According to PBE0, strontium azide (Sr(N3)2) (Fddd) has a formation energy of -0.1 eV/atom. In the lab, Sr(N3)2 (Fddd) shows a formation enthalpy of 1.7 kcal/mol.
At the r²SCAN+rVV10 level, C9H16DyNaO9 (P-1) shows a formation energy of -0.9 eV/atom.
According to r²SCAN+rVV10, BiPtLa3 (Pnma) has a formation energy of -1.0 eV/atom.
At the rVV10 level, Pb2As2STe4 (R3m) shows a formation energy of -0.2 eV/atom.
At the vdW-DF-C09 level, BaLi2P2 (I4/mmm) shows a formation energy of -0.9 eV/atom.
According to r2SCAN meta-GGA, AlPO4 (P42/mnm) has a formation energy of -2.8 eV/atom. Experimentally, AlPO4 (berlinite, P3121) has a formation enthalpy of -1692 kJ/mol, or -2.9227 eV/atom (298 K).
At the r2SCAN meta-GGA level, ScY3K4O8 (R-3m) shows a formation energy of -3.0 eV/atom.
At the r2SCAN meta-GGA level, AlFe3Mn4 (R-3m) shows a formation energy of 0.0 eV/atom.
According to r2SCAN meta-GGA, Zr2N (P-3m1) has a formation energy of -1.3 eV/atom.
According to r2SCAN meta-GGA, GaSr2Si3 (Fmmm) has a formation energy of -0.5 eV/atom.
According to r2SCAN meta-GGA, BaSi4O9 (P321) has a formation energy of -3.1 eV/atom.
At the AM05 level, In2SbBi (I-42d) (remark: doubtful: it includes the strain energy of another functional's geometry) shows a formation energy of 0.0 eV/atom.